DFT results

trigonal Cl2 H1 K3 (P-3m1, #164), at the lattice parameters of Rb3HCl2
functional: HSE06+BSE
electron–hole binding energy of the lowest direct excitonic state: 1.538 eV
lowest optically allowed excitonic transition energy: 3.168 eV
refractive index n at 589 nm with electron-hole interaction: 1.800

triclinic C6H8B2O4 (P-1, #2)
functional: G0W0+BSE
electron–hole binding energy of the lowest direct excitonic state: 1.492 eV
lowest optically allowed excitonic transition energy: 4.408 eV
refractive index n at 589 nm with electron-hole interaction: 1.741

trigonal Hf1 La1 Nb1 O6 (P-31c, #163), ε_biax = +1% in the (0001) plane
functional: HSE06+BSE
remark: doubtful
electron–hole binding energy of the lowest direct excitonic state: 0.917 eV
lowest optically allowed excitonic transition energy: 4.596 eV
refractive index n at 589 nm with electron-hole interaction: 2.173

RbAuO2 (C2/m)
functional: HSE06+BSE
electron–hole binding energy of the lowest direct excitonic state: 1.977 eV